DFT results

Compound; Space group; Theory; Onset of direct absorption at 1 per μm [eV]; Calculated onset above band gap [eV]; Onset of direct absorption at 10 per μm [eV]; Direct absorption at 589 nm [per μm]; Efficiency of an ideal solar cell 0.5 μm thick by direct absorption [%]
Al2Ba5S8; No. 64; r²SCAN+rVV10 shifted to the HSE06 gap; 4.02; 0.37; 4.70; 0.00; 0.1
ZnSbBO5; No. 15; r²SCAN shifted to the HSE06 gap; 5.33; 0.93; 6.01; 0.00; 0.0
Zn2K2Si8O19; No. 5; r²SCAN shifted to the HSE06 gap; 6.45; 0.24; 8.35; 0.00; 0.0
Sc3SeBr7; No. 156; r²SCAN+rVV10 shifted to the HSE06 gap; 3.57; 0.13; 3.75; 0.00; 1.0
La2GaSbO7; Imma; r²SCAN shifted to the HSE06 gap; 4.21; 0.27; 5.23; 0.00; 0.0
C11H8AgN3O3S; No. 2; r²SCAN+rVV10 shifted to the HSE06 gap; 4.01; 0.21; 4.97; 0.00; 0.0
Cs3ClF6; No. 71; r²SCAN shifted to the HSE06 gap; 4.41; 0.18; 6.62; 0.00; 0.0
InScCs2Br6; No. 148; r²SCAN+rVV10 shifted to the HSE06 gap; 3.16; 0.02; 3.39; 0.00; 2.9
HgK2GeO4; No. 82; r²SCAN shifted to the HSE06 gap; 3.06; 0.12; 3.96; 0.00; 3.6
Zn2MnAs2O8; No. 2; r²SCAN+U shifted to the HSE06 gap; 4.54; 1.47; 5.38; 0.00; 0.5
RhLiGeO4; No. 74; r²SCAN shifted to the HSE06 gap; 4.08; 0.40; 4.29; 0.00; 0.0
SnCrCsCl6; No. 149; r²SCAN+U+rVV10 shifted to the HSE06 gap; 2.81; 0.05; 4.13; 0.00; 1.8
CeSCl; No. 14; r²SCAN+rVV10 shifted to the HSE06 gap; 3.42; 0.01; 3.50; 0.00; 1.5
CsYCoBr6; C2; r²SCAN+U+rVV10 shifted to the HSE06 gap; 4.16; 0.23; 4.83; 0.00; 0.0
W2MnKO8; No. 12; r²SCAN+U shifted to the HSE06 gap; 4.28; 0.82; 4.61; 0.00; 0.4